DFT results

With r²SCAN, we obtain for Sc3Co2Ge3 in Cmcm a plasma frequency of 1.87 eV, a square root of the mean-square Fermi velocity of 2.49 ×10⁵ m/s, a product of electrical resistivity ρ and carrier mean free path λ of 36.4 ×10⁻¹⁶ Ω m², a minimum plasma frequency of 1.03 eV, a max. plasma freq. of 2.84 eV and a ρ0λ along the best axis of 16.5 ×10⁻¹⁶ Ω m². Calculations on Sr2Pd6AlP in R-3m with r²SCAN yield a main component Vzz of the EFG tensor at Sr of -1.01 ×10²¹ V/m², a Sr quadrupolar asymmetry parameter ηQ of 0.00, an unsigned quadrupole coupling constant (QCC) of Sr of 7.45 MHz, a highest-frequency Sr NQR line of 1.24 MHz, a main component Vzz of the EFG tensor at Al of -5.97 ×10²¹ V/m² and an Al quadrupolar asymmetry parameter ηQ of 0.00. Calculations on Ba2MgZrS5 in Cmc21 with r2SCAN+rVV10 and r2SCAN yield a highest longitudinal piezoelectric constant e of 0.52 C m⁻², a maximum longitudinal piezoelectric strain coefficient of 10.4 pC/N, a largest shear piezoelectric strain coefficient of 10.4 pC/N, a magnitude of the hydrostatic piezoelectric coefficient dh of 5.3 pC/N, a maximum g33 over all directions of 83.7 mV m/N and a maximum thickness-mode electromechanical coupling coefficient k_t² of 3.3 %. With r2SCAN shifted to the HSE06 gap, we obtain for Cs3NaRe6(CN)6S8 in Pmna a static refractive index n(0) of 2.27, a high-frequency relative permittivity of 5.14, a refractive index at 589 nm of 2.40, a long-wavelength refractive-index anisotropy of 0.033, a birefringence value (Δn) at λ = 589 nm of 0.036 and a V-number of 12.